DFT results

GeLa in Cmcm by r²SCAN+rVV10 -> net magnetic moment μ 0.18 μ_B/atom